Computed values

Crystal & Space group & System & Theory & Remark & Result \\
\hline
Sc4GaSiC2 & P-6m2 & - & r2SCAN meta-GGA & - & energy above hull 94 meV/atom; cohesive energy 5.48 eV/atom; states at Fermi level 0.28 per eV per atom; unenhanced Sommerfeld coefficient 5.28 mJ/(mol K²); density 3.72 g/cm³ \\
Ba4PdCu & P2/m & - & r²SCAN+rVV10 & - & energy above hull 57 meV/atom; cohesive energy 3.08 eV/atom; states at Fermi level 0.76 per eV per atom; unenhanced Sommerfeld coefficient 10.74 mJ/(mol K²); density 4.43 g/cm³ \\
Gd3Ru4Si12 & Cmce & - & r2SCAN meta-GGA & - & energy above hull 10 meV/atom; cohesive energy 5.55 eV/atom; states at Fermi level 0.19 per eV per atom; unenhanced Sommerfeld coefficient 8.4 mJ/(mol K²); density 6.58 g/cm³ \\
amorphous 74.2SiO2-18.9Li2O-6.9B2O3 (mol%) & - & - & r²SCAN+rVV10 & a learned potential made the glass & vibrational entropy at 300 K 1.73 k_B per atom; zero-point energy 101 meV/atom \\
MnCr2IrO8 & Cmmm & - & r²SCAN+U & - & energy above hull 5 meV/atom; states at Fermi level 0.25 per eV per atom; unenhanced Sommerfeld coefficient 7.1 mJ/(mol K²); density 6.74 g/cm³; formation energy with spin-orbit coupling -1.776 eV/atom \\
La6YSe8 & Fm-3m & - & r²SCAN+rVV10 & - & energy above hull 13 meV/atom; cohesive energy 5.69 eV/atom; states at Fermi level 0.45 per eV per atom; unenhanced Sommerfeld coefficient 15.9 mJ/(mol K²); density 5.85 g/cm³ \\
PtPd3Ni4 & I4/mmm & +1.5% biaxial strain in the (001) plane & PBEsol+DMFT & - & electronic heat capacity coefficient γ 88.88 mJ/(mol K²) \\
Sr2InSi2 & Cmmm & - & r2SCAN meta-GGA & - & energy above hull 49 meV/atom; cohesive energy 3.55 eV/atom; states at Fermi level 0.40 per eV per atom; unenhanced Sommerfeld coefficient 4.65 mJ/(mol K²); density 4.20 g/cm³ \\
TaVCSe2 & P3m1 & - & r²SCAN+rVV10 & - & energy above hull 71 meV/atom; cohesive energy 6.10 eV/atom; states at Fermi level 0.19 per eV per atom; unenhanced Sommerfeld coefficient 2.25 mJ/(mol K²); density 8.26 g/cm³; formation energy with spin-orbit coupling -0.820 eV/atom \\
9R-CsNiF3 & - & - & r²SCAN+U & - & vibrational entropy (50 K) 17.0 J/(mol K); vibrational entropy (100 K) 48.5 J/(mol K); vibrational entropy (200 K) 105.5 J/(mol K); vibrational entropy (298 K) 147.5 J/(mol K); vibrational entropy (600 K) 229.5 J/(mol K); vibrational entropy (1000 K) 292.0 J/(mol K) \\
TiZn5 & Immm & - & r2SCAN meta-GGA & - & energy above hull 61 meV/atom; cohesive energy 2.11 eV/atom; states at Fermi level 0.46 per eV per atom; unenhanced Sommerfeld coefficient 6.54 mJ/(mol K²); density 6.98 g/cm³ \\
TiHfCN & Pmm2 & - & PBEsol+DMFT & doubtful: differences from other cells or methods may come from unequal k-meshes, smearings or other settings & electronic heat capacity coefficient γ 6.648 mJ/(mol K²) \\